tetragonal MnCoRhSi (P4/nmm) by r2SCAN => total magnetic moment per formula unit 5.0 μB
trigonal Dy2O2S (P-3m1) by r²SCAN+rVV10 (remark: 4f moments left out) => total magnetic moment per formula unit 0.00 μB
Cs2AcBr5 (C2/c) by r²SCAN+rVV10 => total magnetic moment per formula unit 0.00 μB
perovskite GdCrO3 by r²SCAN+U (remark: the magnetic order is undecided) => total magnetic moment per formula unit 0.00 μB
orthorhombic Ru5Rh7 (Cmmm) by r²SCAN+rVV10 => total magnetic moment per formula unit 0.00 μB
orthorhombic Re2Al2GeSi (Amm2) by r2SCAN => total magnetic moment per formula unit 0.00 μB
tetragonal Mn7NiN2 (P4/mmm) by HSE06 (remark: doubtful; another spin order may be lower) => total magnetic moment per formula unit 12.71 μB
CaTa3ON5 (P32) by HSE06 => total magnetic moment per formula unit 0.00 μB
cubic WMo (Fd-3m) by r2SCAN => total magnetic moment per formula unit 0.00 μB
NpS (Fm-3m) by HSE06 (remark: another spin order may be lower) => total magnetic moment per formula unit 3.75 μB
In4Sn3O12 (P-1) by r2SCAN => total magnetic moment per formula unit 0.00 μB
rhombohedral Cs2LiOs2O6 (R-3) by LDA => total magnetic moment per formula unit 0.37 μB